Task: estimate the HSE06+D3(BJ) result for Hf2TiSe4Te2 (P3m1).
Answer: unit cell volume 216.8 Å³ and number of formula units Z 1

Task: estimate the hybrid DFT (HSE06) result for Zn3SiAs2Se2 (P-4m2).
Answer: cell volume (Z = 1) 179.2 Å³ and volume per atom 22.40 Å³

Q: What does DFT (LDA) give for monoclinic scandium indium gallium oxide (Sc2InGaO6) (Cm, No. 8)?
A: The unit cell volume is 230.1 Å³, the number of formula units Z is 2 and the volume per atom is 11.51 Å³.

Task: estimate the hybrid DFT (HSE06) result for orthorhombic calcium nickel germanide (CaNiGe2) (Cmcm, No. 63).
Answer: cell volume V 291.7 Å³ and number of formula units Z 4

Q: What does DFT-PBEsol give for rhombohedral CdInSbSe (R3m, No. 160)?
A: The unit cell volume (hexagonal axes, Z = 3) is 378.0 Å³.

Task: estimate the PBE+U result for trigonal lithium palladium iron fluoride (LiPdFeF6) (P-31c, No. 163).
Answer: unit cell volume 217.8 Å³ and number of formula units Z 2

Task: estimate the hybrid DFT (HSE06) result for SrMgSi (Pnma).
Answer: cell volume V (12 atoms) 303.0 Å³ and volume per atom 25.25 Å³

Q: What does PET-MAD-S 1.6 (machine-learned potential) give for rock salt niobium(IV) carbide?
A: The unit-cell volume (Z = 4) is 91.13 Å³.

Task: estimate the PET-OMat-S (machine-learned potential) result for zinc blende ZnS (F-43m, No. 216).
Answer: unit cell volume 161.6 Å³ and number of atoms in the cell 8

Task: estimate the DFT (LDA) result for gamma-molybdenum monocarbide (P-6m2, No. 187).
Answer: volume of the unit cell (Z = 1) 20.01 Å³ and volume per atom 10.00 Å³

Q: What does revTPSS give for TiSi3O8 (P2/m)?
A: The cell volume (Z = 1) is 102.8 Å³.

Task: estimate the MACE-MPA-0 (machine-learned potential) result for monoclinic magnesium niobium oxide (Mg2Nb2O7) (C2/m, No. 12).
Answer: conventional cell volume 308.8 Å³ and number of formula units Z 2

Q: What does r2SCAN+D3(BJ) give for monoclinic C10H4Cl2N4Se4 (P2_1/c, No. 14)?
A: The unit cell volume is 697.6 Å³, the number of atoms in the cell is 48 and the volume per atom is 14.53 Å³.

Task: estimate the r2SCAN+rVV10 result for tetragonal SnGe2As4 (I-4, No. 82).
Answer: unit-cell volume (Z = 2) 345.1 Å³

Q: What does GFN1-xTB (tight binding) give for C3Si2 (R3m)?
A: The volume of the conventional unit cell (hexagonal axes, Z = 6) is 310.9 Å³.

Q: What does DFT (r2SCAN) give for Ir7NiSn2Ge2 (Cm)?
A: The unit cell volume (Z = 2) is 361.7 Å³.

Task: estimate the DFT (r2SCAN) result for orthorhombic dinickel phosphide (Pnma, No. 62).
Answer: conventional cell volume (12 atoms) 131.8 Å³

Task: estimate the DFT (r2SCAN) result for orthorhombic Cd5HgSTe5 (Pmm2, No. 25).
Answer: volume of the conventional unit cell 401.8 Å³, number of atoms in the cell 12 and volume per atom 33.48 Å³

Q: What does hybrid DFT (HSE06) give for MgGeN2 (R-3m)?
A: The unit cell volume (hexagonal axes, 12 atoms) is 167.4 Å³.

Task: estimate the MACE-MPA-0 (machine-learned potential) result for monoclinic PbCdOCl2 (P2_1/c, No. 14).
Answer: cell volume (Z = 4) 485.3 Å³

Task: estimate the DFT (r2SCAN) result for tetragonal copper germanide (Cu9Ge) (P4/mmm, No. 123).
Answer: cell volume V (10 atoms) 123.7 Å³

Q: What does rVV10 give for rhombohedral SnSb2Te4 (R-3m, No. 166)?
A: The cell volume (hexagonal axes, 21 atoms) is 715.5 Å³ and the volume per atom is 34.07 Å³.

Task: estimate the PET-OMat-S (machine-learned potential) result for Heusler YPd2Sn.
Answer: unit cell volume (16 atoms) 313.8 Å³

Task: estimate the PBEsol+D3(BJ) result for LiCdHgGaTe4 (I-4).
Answer: cell volume V (16 atoms) 493.9 Å³ and volume per atom 30.87 Å³

Task: estimate the DFT (r2SCAN) result for tetragonal barium yttrium arsenide (BaYAs) (I4/mmm, No. 139).
Answer: unit cell volume 375.3 Å³ and number of atoms in the cell 12

Q: What does DFT (r2SCAN) give for trigonal lithium scandium zinc phosphide (LiScZnP2) (P3m1, No. 156)?
A: The volume of the conventional unit cell is 83.95 Å³, the number of formula units Z is 1 and the volume per atom is 16.79 Å³.

Q: What does hybrid DFT (HSE06) give for tetragonal potassium indium telluride (KInTe2) (I4/mcm, No. 140)?
A: The unit-cell volume is 566.3 Å³ and the number of formula units Z is 4.

Task: estimate the r2SCAN+rVV10 result for orthorhombic SiH2Cl2 (Fdd2, No. 43).
Answer: unit cell volume (Z = 8) 812.8 Å³

Task: estimate the DFT-PBEsol result for orthorhombic MgGa2GeN4 (Amm2, No. 38).
Answer: volume of the unit cell (16 atoms) 186.6 Å³

Task: estimate the r2SCAN, at 300 K with vibrations result for B2 nickel monoaluminide (Pm-3m, No. 221).
Answer: volume of the conventional unit cell (Z = 1) 23.78 Å³

Task: estimate the PET-OMAD-S (machine-learned potential) result for cubic intermetallic Au2ZnGa3 (Pn-3m, No. 224).
Answer: cell volume (12 atoms) 220.3 Å³ and volume per atom 18.36 Å³

Q: What does PET-MAD-S 1.6 (machine-learned potential) give for Ba2CaLaSb2 (P-4m2)?
A: The volume of the conventional unit cell (6 atoms) is 225.8 Å³.